- RbAlO2 [Fd-3m]: HSE06 high-frequency relative permittivity 2.60, refractive index n 1.61, refractive index anisotropy (Δn) 0.000, R (below E$_g$) 0.055, electronic polarizability 5.37 Å³ per formula unit
- AlAsP (P content 6.25%)/AlGaAs (Al content 18.75%), coherently strained to (001)-oriented GaAs: HSE06 + SOC conduction band offset E$_c$(Al$_{0.1875}$Ga$_{0.8125}$As) − E$_c$(AlAs$_{0.9375}$P$_{0.0625}$) 0.056 eV, valence band offset E$_v$(AlAs$_{0.9375}$P$_{0.0625}$) − E$_v$(Al$_{0.1875}$Ga$_{0.8125}$As) -0.508 eV, theoretical band gap of AlAs$_{0.9375}$P$_{0.0625}$ 1.987 eV, theoretical band gap of Al$_{0.1875}$Ga$_{0.8125}$As 1.534 eV
- AgMgLaCa [F$\bar{4}$3m]: r²SCAN optical dielectric constant (real part, 633 nm) -3.0, Im(ε) at 633 nm 10
- RbAgB2Cl8 [R-3]: r2SCAN+rVV10 EFG V$_{zz}$ (B) -0.104 ×10²¹ V/m², B quadrupolar asymmetry parameter η$_Q$ 0.00, B quadrupolar coupling constant C$_Q$ (absolute value) 0.102 MHz, highest nuclear quadrupole resonance frequency of boron 0.051 MHz
- SnK$_6$Br$_8$ [R$\bar{3}$]: r2SCAN+rVV10 m$_n$* parallel to the (001) plane 2.3 m0, effective mass of electrons along the crystallographic c axis 2.2 m0
- RbKCl2F12 [R-3]: PET-OMat-S (machine-learned potential) V/N 16.1 Å3/atom
- orthorhombic ZnSiN$_2$: r²SCAN average partial charge on zinc by Bader partitioning 1.14 e, average partial charge on silicon by Bader partitioning 3.18 e, average partial charge on nitrogen by Bader partitioning -2.16 e
- SnMgLa$_2$C [P4/mmm]: r²SCAN density of states at the Fermi energy 0.16 per eV per atom
- AlGaAu$_2$Ca [P4/nmm]: r²SCAN density of states at the Fermi level with spin-orbit coupling 0.40 per eV per atom
- InYNa$_2$I$_6$ [R3], neutral In-on-Na antisite (In$_\text{Na}$) (site 1 of 2), 30 atoms/cell: r²SCAN theoretical widest band gap in the vicinity of the Fermi level 2.395 eV, theoretical E$_{LUMO}$ − E$_{HOMO}$ 2.395 eV
- AlAg$_3$Ca$_2$Ge$_4$ [P$\bar{4}$m2]: r²SCAN number of electrons in occupied 4d states per Ag atom 9.8, centre of gravity of the occupied Ag 4d states with respect to the Fermi energy -5.55 eV, number of electrons in occupied 3p states per Al atom 2.2, centre of gravity of the occupied Al 3p states with respect to the Fermi energy -4.52 eV, number of electrons in occupied 4s states per Ge atom 1.6, centre of gravity of the occupied Ge 4s states with respect to the Fermi energy -8.57 eV
- RhNiTeO$_6$ [P4$_2$nm]: r2SCAN+U Curie temperature (Tc) 39 K, mean-field estimate of the ordering temperature 83 K, asymptotic Curie temperature 35 K
- HfTiN2Br2 [Pmm2]: HSE06 theoretical electronic band gap 2.06 eV
- Cu$_4$Cs$_4$Te$_3$Se [Cm], -1.5% uniaxial strain parallel to [100]: evGW@r2SCAN theoretical smallest direct gap 2.406 eV
- Nb$_4$Li$_2$O$_{11}$ [C2/m]: r2SCAN and r2SCAN+rVV10 (remark: has imaginary modes) high-frequency relative permittivity 3.83, refractive index n 1.96, refractive index anisotropy (Δn) 0.253, R (below E$_g$) 0.105, electronic polarizability 26.8 Å³ per formula unit, maximum polar-mode LO frequency ω$_{LO}$ 967 cm-1
- Al$_{11}$AgO$_{17}$ [Cmcm]: r2SCAN shifted to the HSE06 gap RI at 589 nm (along a) 1.67, refractive index n along [010] at λ = 589 nm 1.66, refractive index n$_c$ at 589 nm 1.67
- GaNiPdPt [Pmmm]: PBEsol net magnetization 0.14 μB/atom
- C$_6$H$_{10}$S$_2$ [P2$_1$/c]: r2SCAN+rVV10 C–H nearest-neighbor distance 1.08 Å, C–S nearest-neighbor distance 1.85 Å
- AlGa$_4$InP$_6$ [Pmm2]: HSE06 onset of the high-absorption region (α ≥ 10/μm) 3.330 eV, reflectance (589 nm) 25.81 %, refractive index at 589 nm 3.065, imaginary refractive index (589 nm) 0.000, refractive index at 193 nm 1.946, imaginary refractive index (193 nm) 2.795
- Bi$_2$BaCsO$_6$ [Fm$\bar{3}$m]: r2SCAN+rVV10, for the best-conducting or the mean polarisation photon energy at which the imaginary part of the interband dielectric function reaches 1 (highest-conductivity polarization or polarization average) 1.70 eV, lowest plasmon energy for the most conductive or the average polarisation 1.55 eV
- BiTaGa$_2$O$_8$ [Cmmm]: PBEsol frequency of the lowest Γ-point optical mode (negative values denote imaginary frequencies) 38.02 cm-1
- Ga$_2$Bi$_5$O$_5$F$_6$ [P4/mmm], wavelength: 555, thickness: 200: r²SCAN smallest principal value of ħω_p 0.00 eV, intermediate principal plasma energy normalized to the largest 1, width of the transparency window above the lowest plasmon 0.01 eV, reflectance (555 nm) 22 %, plasmonic quality factor −ε$_1$/ε$_2$ at 555 nm 0.00, CIELAB lightness 55
- RhLi$_2$O$_2$F [P$\bar{3}$m1]: SevenNet-0 (machine-learned potential) frequency of the lowest Γ-point optical mode (negative values denote imaginary frequencies) 76.65 cm-1
- Zr$_4$SrN$_6$ [Cmcm], at a temperature of 600 K: r²SCAN phonon thermal conductivity (κ$_{ph}$) 5.5 W/m·K, lattice thermal conductivity κ$_{pure}$ of isotopically pure material 5.5 W/m·K, lattice thermal conductivity of a polycrystal with 100 nm grains 4.4 W/m·K, thermal diffusivity of the lattice 1.9 mm²/s, isochoric volumetric heat capacity 2.87 MJ/(m³ K), heat-capacity-weighted anharmonic linewidth-to-frequency ratio in percent 3.5
- zinc-blende InAs [F-43m], In on As's site: r2SCAN+rVV10 with HSE06 band edges unpaired electron count at charge +2 0.00, unpaired electron count at charge +1 1, unpaired electron count at charge 0 0.00
- Cs3RbOCl2 [Immm]: r²SCAN conduction-band effective mass 0.46 m0
- crystalline NbScC$_2$ on an a-HfO$_2$ substrate, with 2 O/nm² at the interface: r²SCAN (remark: a learned potential made the glass) work function of the separated electrode 4.582 eV, unrelaxed work of separation 3.920 J m-2
- CuPt-ordered GaAs$_{0.5}$P$_{0.5}$, Ga vacancy (V$_\text{Ga}$), Wyck. 3a, frac. coords. 0 0 0: r2SCAN with HSE06 band edges (remark: further charges may be stable) (3+/1-) thermodynamic transition level above the valence band edge 0.34 eV, (3+/1-) thermodynamic transition level below the conduction band edge 1.52 eV, (1-/2-) thermodynamic transition level above the valence band edge 0.51 eV, (1-/2-) thermodynamic transition level below the conduction band edge 1.34 eV, (2-/3-) thermodynamic transition level above the valence band edge 0.88 eV, (2-/3-) thermodynamic transition level below the conduction band edge 0.97 eV
- AgPd$_6$Ti [P4/mmm]: r²SCAN absorptive part of the interband relative permittivity at 3 eV 17, absorptive part of the interband relative permittivity at 5 eV 5.5
- MnK$_2$Te$_2$ [Ibam]: r²SCAN mean-field estimate of the ordering temperature 520 K, asymptotic Curie temperature -538 K, spin wave (SW) bandwidth W$_{SW}$ 54 meV, fastest spin-wave speed 28 km s⁻¹
- ferroelectric orthorhombic ZrO$_2$, P in an interstitial position (P$_\text{i}$): HSE06 (5+/3+) thermodynamic transition level above the valence band edge 2.65 eV, (5+/3+) thermodynamic transition level below the conduction band edge 2.85 eV, (3+/1+) thermodynamic transition level above the valence band edge 3.39 eV, (3+/1+) thermodynamic transition level below the conduction band edge 2.12 eV, (1+/1-) thermodynamic transition level above the valence band edge 3.93 eV, (1+/1-) thermodynamic transition level below the conduction band edge 1.57 eV
- MoCrLi$_4$O$_6$ [C2]: HSE06 max abs(m) in Cr atomic spheres 2.42 μ_B, max abs(m) in Mo atomic spheres 0.50 μ_B